Computed values

* NaNi2In2 (space group C2/m): DFT-PBEsol bulk modulus B0 60 GPa
* Ge2SiO6 (space group C2/c, No. 15), substitutional Sb impurity at the Ge site (Sb(Ge)): r²SCAN with HSE06 band edges unpaired-spin count for q = +1 0.00, unpaired-spin count for q = 0 1, unpaired-spin count for q = -1 0.00
* PbMgK2 (310) surface (space group Cmcm, No. 63): DFT-r2SCAN surface formation energy 0.34 J m⁻²
* In2Ni9La (100) surface (space group P4/mbm, No. 127), 8.2 Å thick layer: DFT-HSE06 calculated band gap Eg 0.00 eV
* SmMnO3 (space group Pnma), at 600 K: r²SCAN+U lattice thermal conductivity along the a axis within a single 100 nm grain 2.3 W/m-K, lattice thermal conductivity along the b axis within a single 100 nm grain 3.4 W/m-K, c-axis κph within one 100 nm crystallite 2.6 W/m-K
* ScRuPtAl (space group F-43m): DFT-r2SCAN interband contribution to ε2 at 0.5 eV 62, interband contribution to ε2 at 0.75 eV 53, interband contribution to ε2 at 1 eV 44, interband contribution to ε2 at 1.25 eV 36, interband contribution to ε2 at 1.5 eV 28, interband contribution to ε2 at 2 eV 15
* Y2SiO5 (yttrium orthosilicate) (space group P21/c, No. 14): DFT-r2SCAN rms displacement of Y along the a axis at 298 K 0.068 angstrom, rms displacement of Y along the b axis at 298 K 0.066 angstrom, rms displacement of Y along c at 298 K 0.065 angstrom, rms displacement of Si along the a axis at 298 K 0.061 angstrom, rms displacement of Si along the b axis at 298 K 0.062 angstrom, rms displacement of Si along c at 298 K 0.063 angstrom
* ordered ScSn0.5Ge0.5 (space group C2/m, No. 12): DFT-r2SCAN D_calc 5.25 g/cm³, energy above the lowest-energy combination of other phases 59 meV atom⁻¹, E_coh 4.54 eV per atom, DOS at the Fermi level 0.39 per eV per atom